Computed values

| Formula | Theory | Remark | Result |
|---|---|---|---|
| I4/mmm In(001) on Pnma NdBO3(101) | r2SCAN+rVV10 | this method failed a lab check: work of separation | work of interfacial separation 0.533 J m⁻² |
| tetragonal Ga2AsP(100) [zincblende (110)]/tetragonal AlInP2(100) [zincblende (110)] | r2SCAN+rVV10 | - | work of separation (WoS) 2.10 J m⁻²; shortest cross-interface distance d_min 2.36 Å; interface dipole Δ 0.00 eV |
| cubic PtSn2(110)/cubic ScPt(110) | r2SCAN+rVV10 | - | work of interfacial separation 2.21 J m⁻²; shortest film–substrate distance 2.81 Å; contact potential difference Φ(film) − Φ(substrate) 0.92 eV |
| Cmcm ScGe2(021) on R-3m PtCoO2(0001) | r2SCAN+rVV10 | - | work of interfacial separation 5.07 J m⁻²; shortest film–substrate distance 2.29 Å; contact potential difference Φ(film) − Φ(substrate) -0.537 eV |
| orthorhombic Na2PtO2(010)/tetragonal MgSb2O6(100), lattice match 2 | r2SCAN+rVV10 | - | work of interfacial separation 0.971 J m⁻²; shortest film–substrate distance 2.20 Å; interface dipole Δ -2.41 eV |
| cubic SrMnO3(100)/cubic LaN(100) | r2SCAN+rVV10 | - | work of interfacial separation 4.73 J m⁻²; shortest film–substrate distance 1.95 Å; interface dipole Δ 3.19 eV |
| cubic ScNiBi(110)/tetragonal Ga2AsP(112) [zincblende (110)] | r2SCAN+rVV10 | - | work of interfacial separation 1.36 J m⁻²; shortest film–substrate distance 2.33 Å; interface dipole Δ -0.71 eV |
| Pt(111)/fluorite-type ThO2(110) stack | r2SCAN+rVV10 | this method failed a lab check: a work of adhesion's change between two substrates | work of separation (WoS) 1.35 J m⁻²; work of adhesion (capped at twice the metal surface energy) 1.35 J m⁻²; θc 111 deg |
| hexagonal Ti5Si3(10-10)/tetragonal Zr3GeO8(001) | r2SCAN+rVV10 | this method failed a lab check: work of separation | work of interfacial separation 3.09 J m⁻² |
| hexagonal BaNiO3(10-10)/rhombohedral RbSmS2(10-14) | r2SCAN+rVV10 | - | work of interfacial separation 0.45 J m⁻²; shortest film–substrate distance 2.48 Å; interface dipole Δ -1.06 eV |
| cubic ScAl3(111)/tetragonal Ag2BaGeS4(001) | r2SCAN+rVV10 | this method failed a lab check: work of separation | work of interfacial separation 1.14 J m⁻² |
| orthorhombic CdP2(100)/cubic Cu3TaTe4(100) | r2SCAN+rVV10 | - | work of interfacial separation 0.67 J m⁻²; shortest film–substrate distance 2.21 Å; interface dipole Δ 0.36 eV |